crystal; space group; expt.; functional; remark; calculated band gap [eV]
CsErZnTe3; Cmcm, No. 63; band gap = 2.12 eV (approximate value); r²SCAN+D3; 4f levels left out; 1.74